Computed values

| crystal | symmetry | case | functional | result |
|---|---|---|---|---|
| beta-yttrium pyrosilicate | C2/m | F at an interstitial site | r2SCAN, against HSE06's band edges | defect's deepest level, from the nearer band edge 1.60 eV; defect's acceptor level, above the valence-band top 1.60 eV |
| orthorhombic Ge4 Se9 | Pca21 | Ge-site Ga | r2SCAN+rVV10, against HSE06's band edges | defect's deepest level, from the nearer band edge 0.72 eV; defect's donor level, below the conduction-band bottom 2.13 eV; defect's acceptor level, above the valence-band top 0.72 eV; defect's classical barrier to capture 0.52 eV; peak energy of the acceptor's emission 1.04 eV |
| tetragonal As1 I5 Rb2 | I4mm | I-site Te | r2SCAN+rVV10, against HSE06's band edges | defect's deepest level, from the nearer band edge 1.29 eV; defect's donor level, below the conduction-band bottom 1.32 eV; defect's acceptor level, above the valence-band top 1.39 eV; defect's classical barrier to capture 0.44 eV |
| monoclinic Mo1 O5 Zr1 | C2/c | Co at an interstitial site | r2SCAN, against HSE06's band edges | defect's deepest level, from the nearer band edge 1.58 eV |
| tetragonal Cl4 K2 Te1 | I4/mmm | Te-site Sb | r2SCAN+rVV10, against HSE06's band edges | defect's deepest level, from the nearer band edge 1.07 eV; defect's donor level, below the conduction-band bottom 1.86 eV; dopant acceptor level above the valence-band top 2.14 eV |